Calculated properties

[r2SCAN] La2Ni2In [Cmmm]: cell volume (10 atoms) = 231.2 Å³